Simulation summary

- AsSc₂ (space group #189): r2SCAN meta-GGA mean-field estimate of the ordering temperature 273 K, Weiss constant θ 269 K, magnon bandwidth W 512 meV
- Fe₂Ga₅Hf₄ (space group #10): r2SCAN meta-GGA mean-field estimate of the ordering temperature 496 K, Weiss constant θ 496 K, magnon bandwidth W 654 meV
- Cu2(OH)3Cl (space group P21/c): r²SCAN+U mean-field estimate of the ordering temperature 85 K, Weiss constant θ -79 K
- Cr5Al8 (space group R3m): r2SCAN meta-GGA mean-field estimate of the ordering temperature 1590 K, Weiss constant θ -1610 K, magnon bandwidth W 398 meV
- Pd₂Pt₂Rh (space group #166): r2SCAN meta-GGA mean-field estimate of the ordering temperature 710 K, Weiss constant θ 641 K, magnon bandwidth W 849 meV
- RbAcCuO3 (space group C2/m): r2SCAN meta-GGA mean-field estimate of the ordering temperature 433 K, Weiss constant θ -324 K, magnon bandwidth W 455 meV, maximum magnon velocity v_max 280 km/s
- Ti2AgAl3 (space group R-3m): r2SCAN meta-GGA mean-field estimate of the ordering temperature 337 K, Weiss constant θ 337 K, magnon bandwidth W 306 meV
- Na3Cr(PO4)2 (space group C2/m): r²SCAN+U mean-field estimate of the ordering temperature 8.5 K, Weiss constant θ -6.7 K
- Co₃NiZr₂ (space group #166): r2SCAN meta-GGA mean-field estimate of the ordering temperature 1040 K, Weiss constant θ 1040 K, magnon bandwidth W 780 meV